orthorhombic calcium silicon nitride / r2SCAN with HSE06 band edges / p type limit above valence band: 0.67 eV / n type limit below conduction band: 1.73 eV
MgAl2TiO6 (R3) / r2SCAN with HSE06 band edges / p type limit above valence band: 2.40 eV / n type limit below conduction band: 1.05 eV
rhombohedral BTO (R3m) / r2SCAN with HSE06 band edges (remark: only lower bounds) / p type limit above valence band: 1.06 eV / n type limit below conduction band: -0.58 eV
alpha-quartz-type gallium orthoarsenate / r2SCAN with HSE06 band edges (remark: only lower bounds) / p type limit above valence band: 1.76 eV
SrO3 (Aea2) / r2SCAN with HSE06 band edges (remark: only lower bounds) / p type limit above valence band: -0.58 eV
BaGa2Si2O8 (C2/c) / r2SCAN with HSE06 band edges (remark: only lower bounds) / p type limit above valence band: 2.51 eV / n type limit below conduction band: 0.41 eV
ordered Cd0.75Zn0.25S (P-43m) / r2SCAN with HSE06 band edges / p type limit above valence band: 0.03 eV / n type limit below conduction band: -0.73 eV
MgZrIrIn (F-43m) / r2SCAN with HSE06 band edges / p type limit above valence band: -0.21 eV / n type limit below conduction band: 0.82 eV
ordered Mg0.25Hg0.75Se (P-43m) / r2SCAN+rVV10 with HSE06 band edges / p type limit above valence band: 0.05 eV / n type limit below conduction band: -0.62 eV